DFT results

Compound; Space group; Case; Functional; Remark; Result
YZr4O9; P1; -; r2SCAN and PBEsol+U; -; "largest longitudinal component of the piezoelectric stress tensor in any direction 1.62 C/m²; max. longitudinal piezo coefficient d 15.2 pC/N; max. shear d coefficient 20.0 pC/N; hydrostatic d coefficient magnitude 5.0 pC/N; piezoelectric voltage constant g33 maximized over crystal orientation 68.5 mV m/N; largest squared thickness coupling factor 5.5 %"
Ag2GeS3; Imm2; -; r2SCAN; -; "second-order elastic constant C11 74.7 GPa; second-order elastic constant C12 36.5 GPa; second-order elastic constant C13 49.5 GPa; second-order elastic constant C22 78.4 GPa; second-order elastic constant C23 60.2 GPa; second-order elastic constant C33 82.0 GPa"
BiI3; P-31m; substitutional Se on the I site; r2SCAN+rVV10 with HSE06 band edges; -; "unpaired-spin count for q = +1 0.00; unpaired-spin count for q = 0 1; unpaired-spin count for q = -1 0.00"
AsOCl; P21/c; -; r2SCAN+rVV10; -; "nearest-neighbour bond length d(As–O) 1.78 angstrom; nearest-neighbour bond length d(As–Cl) 2.25 angstrom"
SrAg3Si; P4/nmm; -; PBEsol; -; volume 21 Å³/atom
Hf2PtPd; Amm2; -; r2SCAN; -; formation enthalpy -1.0 eV per atom
ZnSeO3; Pnma; at 300 K; r2SCAN; -; "3rd-order/2nd-order force ratio in percent for thermal displacements with classical statistics 14; 4ph percentage of the scattering rate of heat-carrying modes 13; Wigner coherence term as a percentage of total κL 22"
IrI2Cl; C2/m; -; r2SCAN+rVV10; -; "iodine electric field gradient (Vzz) -71.9 ×10²¹ V/m²; I quadrupolar asymmetry parameter ηQ 0.33; absolute value of the nuclear quadrupole coupling constant of iodine 1196 MHz; highest nuclear quadrupole resonance frequency of iodine 351 MHz; chlorine electric field gradient (Vzz) -19.4 ×10²¹ V/m²; Cl quadrupolar asymmetry parameter ηQ 0.48"
Hf2CoCuSn2; I-42d; -; r2SCAN; -; "calculated density 10.44 g/cc; energy relative to competing phases -70 meV atom⁻¹; energy of cohesion 5.09 eV per atom"
cation-ordered wurtzite Zn3WN4; -; at 300 K; r2SCAN; -; "3rd-order/2nd-order force ratio in percent for thermal displacements with classical statistics 15; 4ph percentage of the scattering rate of heat-carrying modes 9; Wigner coherence term as a percentage of total κL 0.00"
CuAmOS; P4/nmm; -; r2SCAN; -; "interband contribution to ε2 at 3 eV 4.9; interband contribution to ε2 at 5 eV 5.3"
glassy Si0.55Al0.45O0.851N0.616; -; -; r2SCAN+rVV10; a learned potential made the glass; "mass density (ρ) 2.879 g/cc; Young's modulus 165.217 GPa; average number of nearest neighbors per cation 4.123; mean bond length 1.760 angstrom; formation energy -2.195 eV per atom"
Ca2Pt2In; Immm; -; r2SCAN; -; product of resistivity and electron mean free path along the least favourable axis 25.2 ×10⁻¹⁶ Ω m²
Cu(001) on CoO-ended PtCoO2(01−11) (delafossite structure); -; -; r2SCAN+rVV10; this method failed its lab check; "ideal work of separation 2.39 J/m²; effective work of adhesion min(W_sep, 2γ_metal) 2.39 J/m²; θc 80 deg"
Ba2PdSi3; Fmmm; -; r2SCAN; -; "second-order elastic constant C11 127 GPa; second-order elastic constant C12 32.9 GPa; second-order elastic constant C13 42.3 GPa; second-order elastic constant C22 97.3 GPa; second-order elastic constant C23 32.2 GPa; second-order elastic constant C33 128 GPa"
RbC6O2Br4; P212121; -; r2SCAN shifted to the HSE06 gap; -; "RI (long-wavelength limit) 1.87; electronic contribution to the dielectric constant 3.50; n(589 nm) 1.96; Δn(λ → ∞) 0.371"
Zn7(CN2)6(OH)F; Imm2; -; DD-r2SCANH with spin-orbit coupling; -; theoretical band gap 5.5 eV
Y2Mg6Zr; P6/mmm; -; r2SCAN; -; "ħω_p (intraband, unscreened) 3.90 eV; smallest principal value of unscreened ħω_p 3.30 eV; lowest bulk plasmon energy 12.24 eV; plasmonic quality factor −ε1/ε2 at 633 nm 0.54; percentage of solar radiation absorbed by an opaque slab 36 %; daylight transmittance of a 10 nm film 31 %"
Sr3(BO3)As; P63/mmc; -; r2SCAN; -; splitting of the top two valence bands 0.10 eV
Si2(CN2)N2; Aea2; substitutional Ga on the C site, in equilibrium with the phases into which the crystal would decompose; r2SCAN with HSE06 band edges; further charges may be stable; formation energy with the Fermi level at midgap 3.92 eV
ScW2C3; P63/mmc; (10-10) surface; r2SCAN; -; work function φ 4.2 eV
La2TiPd3Sn4; P-4m2; -; r2SCAN; -; "lanthanum electric field gradient (Vzz) 4.38 ×10²¹ V/m²; La quadrupolar asymmetry parameter ηQ 0.80; absolute value of the nuclear quadrupole coupling constant of lanthanum 21.8 MHz; highest nuclear quadrupole resonance frequency of lanthanum 4.35 MHz; titanium electric field gradient (Vzz) -0.91 ×10²¹ V/m²; Ti quadrupolar asymmetry parameter ηQ 0.00"
glassy 18.3La2O3·81.7TeO2; -; -; r2SCAN+rVV10; "a learned potential made the glass; this method failed its lab check; its conductivities tend to be low"; "AF thermal conductivity at 300 K 0.487 W/m·K; 300 K thermal diffusivity 0.245 mm²/s"
In4Bi3SbS4; P1; -; rVV10; -; compression modulus 19 GPa